Calculated properties

formula  space group  theory  density of states at the Fermi level [per eV per atom]
La2Ir4Ga3Sn  P-4m2, #115  DFT (r2SCAN)  0.51
LaIrPd  Imma, #74  DFT (r2SCAN)  0.59
La6RuSb2  P-62m  r²SCAN+rVV10  0.78
La2CuZn  Fm-3m, #225  DFT (r2SCAN)  1.01
Ag6SeF12  R-3  DFT (r2SCAN)  0.42
NbRh  Pmma, #51  DFT (r2SCAN)  0.83
Cu7Cd4As  Pnnm, #58  DFT (r2SCAN)  0.28
NbCuZnGa  Pmmm, #47  DFT (r2SCAN)  0.37
Ag2Au8In  C2/m, #12  DFT (r2SCAN)  0.27
La2Cu2Ga3  Cmcm, #63  DFT (r2SCAN)  0.78
ZrPd4Au3  I4/mmm, #139  DFT (r2SCAN)  0.47
Ca6Pd3Cu  P21/m, #11  DFT (r2SCAN)  0.48
Ba4Ag  Pm-3m, #221  DFT (r2SCAN)  0.71
Cu3PSe4  P-43m, #215  DFT (r2SCAN)  0.25
LaMg2Au4Al  R-3m, #166  DFT (r2SCAN)  0.39
RhIrSi  F-43m  DFT (r2SCAN)  0.75